Calculated properties

formula & space group & case & theory & result \\
\hline
Sc3PdAl3Sn2 & P-62m & - & r2SCAN & unscreened plasma energy of free electrons 3.17 eV; least unscreened plasma energy over polarisations 2.51 eV; lowest plasmon 14.70 eV; sunlight absorbed by an opaque piece 48 %; daylight through a 10 nm film 24 %; width of hyperbolic range 0.00 eV \\
trigonal MgI2(0001) covered by β-MoTe2(001) & - & - & r²SCAN+rVV10 & shortest distance across 4.00 Å; interface dipole 0.165 eV \\
Fe3GeZr2 & P6_3/mmc, no. 194 & - & PBEsol & current weighted mean free path at 300 K 6.0 nm; currents spin polarisation towards the majority 23 % \\
AuLaO & P4/nmm, no. 129 & (1 0 1) slab, slab thickness = 14.1 Å & r2SCAN & surface ionization energy 4.3 eV \\
trigonal CaMg2As2(10-11) covered by rhombohedral GeTe(11-20) & - & - & r²SCAN+rVV10 & work of separation 0.46 J/m²; shortest distance across 2.66 Å; interface dipole 0.69 eV \\
AsSSn4Te2 & P2/m, no. 10 & - & r²SCAN+rVV10 & elastic constant (C44) 42.0 GPa; elastic constant (C55) 38.1 GPa; elastic constant (C66) 27.3 GPa; elastic constant (C15) -14.2 GPa; elastic constant (C25) 16.1 GPa; elastic constant (C35) -0.5 GPa \\
Au4BiIn2Sb & Amm2, no. 38 & - & r2SCAN & density of states within about 0.4 eV of the Fermi level 0.372 states/eV per atom \\
Pm-3m YPt3(110) on Pmc21 AlInN2(100) [wurtzite (11-20)] & - & - & r²SCAN+rVV10 & shortest distance across 2.04 Å; interface dipole 0.03 eV \\